We ran r2SCAN on MnZnCl<sub>2</sub> [C2/m] and found that its net magnetic moment is 0.0 μB per atom.

We ran HSE06 on Ba2FInO5Zr [#99] and found that its net magnetic moment is 0.0 μB per atom.

When K2Fe2(SO4)3 [P212121] is calculated with r²SCAN+U, the net magnetic moment is 0.0 μB per atom.

We ran r2SCAN on SrNb<sub>2</sub>F<sub>11</sub> [Ibam] and found that its net magnetic moment is 0.1 μB per atom.

When Ca<sub>8</sub>Zn<sub>2</sub>In [Imm2] is calculated with r2SCAN, the net magnetic moment is 0.1 μB per atom.

When PuF<sub>3</sub> (plutonium trifluoride) [P6<sub>3</sub>/mmc] is calculated with r²SCAN+U, the net magnetic moment is 1.2 μB per atom.

We ran r2SCAN on PrNiRhAs2 [P4/nmm] (remark: 4f moments left out; the magnetic order is undecided) and found that its net magnetic moment is 0.0 μB per atom.

We ran r²SCAN+U on Cd<sub>2</sub>NiF<sub>6</sub> [P4<sub>2</sub>/mnm] and found that its net magnetic moment is 0.0 μB per atom.

We ran PBEsol on Fe3InSn2 [P6/mmm] (remark: not the ground state) and found that its net magnetic moment is 0.8 μB per atom.

When Ti<sub>8</sub>CoPd<sub>3</sub> [P4/mmm] is calculated with r2SCAN, the net magnetic moment is 0.0 μB per atom.

When CsK<sub>2</sub>MnSe<sub>4</sub> [I-42m] (magnetic ordering: UUD) is calculated with PBEsol, the net magnetic moment is 0.1 μB per atom.

We ran r²SCAN+U on KCd<sub>2</sub>MoF<sub>8</sub> [P2/m] and found that its net magnetic moment is 0.2 μB per atom.

We ran r2SCAN on Sr3SnO4 [P4/mmm] and found that its net magnetic moment is 0.0 μB per atom.

We ran r²SCAN+rVV10 on NpSCl [Pmmn] and found that its net magnetic moment is 0.0 μB per atom.

We ran LDA on CrSi<sub>2</sub> (chromium disilicide) [P4/mmm] (remark: not the ground state) and found that its net magnetic moment is 0.3 μB per atom.

When Hf3FeCo2Pt6 [C2/m] is calculated with PBEsol (remark: doubtful: it relaxed to a cell whose proportions differ from the given one's by over 8%), the net magnetic moment is 0.3 μB per atom.

We ran r2SCAN on CuNb3O8 [P-1] and found that its net magnetic moment is 0.0 μB per atom.

When CsKFeGeTe<sub>4</sub> [I222] is calculated with r2SCAN, the net magnetic moment is 0.5 μB per atom.

When the (110) surface of L21 Pd2SnTm (4.7 Å film) is calculated with PBEsol+SOC, the net magnetic moment is 0.3 μB per atom.

When Rh<sub>5</sub>Co [P4/mmm] is calculated with WC, the net magnetic moment is 0.0 μB per atom.

We ran r2SCAN on V<sub>6</sub>Mo<sub>5</sub>Rh [Immm] and found that its net magnetic moment is 0.0 μB per atom.

We ran r2SCAN on GaHfV<sub>2</sub>N<sub>2</sub> [P6<sub>3</sub>/mmc] and found that its net magnetic moment is 0.0 μB per atom.

We ran SCAN+rVV10 on YTiF6 [Fm-3m] and found that its net magnetic moment is 0.1 μB per atom.

We ran r2SCAN on FeRuAl<sub>2</sub> [P4/mmm] and found that its net magnetic moment is 0.4 μB per atom.

We ran r²SCAN+rVV10 on BaPbMnSe<sub>3</sub> [Cmcm] and found that its net magnetic moment is 0.0 μB per atom.

We ran PBEsol on a (110)-oriented Cs<sub>2</sub>MnCl<sub>6</sub> surface [Fm-3m] (14.3 Å slab) and found that its net magnetic moment is 0.3 μB per atom.

We ran r2SCAN on CeZn<sub>3</sub>As<sub>3</sub> [Ama2] and found that its net magnetic moment is 0.0 μB per atom.

We ran PBEsol+SOC on MnSeTe [P3m1] and found that its net magnetic moment is 1.0 μB per atom.

When La<sub>4</sub>GeSiN [Cmcm] is calculated with r2SCAN, the net magnetic moment is 0.0 μB per atom.

We ran r2SCAN on Y<sub>2</sub>Ti<sub>3</sub>Si<sub>4</sub> [P2<sub>1</sub>/c] and found that its net magnetic moment is 0.1 μB per atom.

When Ti<sub>2</sub>ZrMoSe<sub>8</sub> [C2/m] ((100) biaxial strain, ε = +3%) is calculated with rVV10, the net magnetic moment is 0.2 μB per atom.

When Hf<sub>4</sub>NbRhBi<sub>2</sub> [I4/mcm] is calculated with r²SCAN+rVV10, the net magnetic moment is 0.0 μB per atom.